DFT results

ZrGeO4 (I41/a); a photodiode's simulation (drift-diffusion, with HSE06's gap and AMSET on r2SCAN's bands); photodiode cut-off frequency 2.62 GHz; η × f_3dB 2.62 GHz; saturation current density J_sat 342.1 A/cm²; quantum efficiency η at λ = 193 nm 100 %